According to r²SCAN, rhombohedral Ba<sub>10</sub>Ag<sub>4</sub>Au (R-3m) has a volume of 44 Å³ per atom.
According to r2SCAN+rVV10, trigonal BaCa<sub>2</sub>Se<sub>3</sub> (P-3m1) has a heat of formation of -2.3 eV per atom.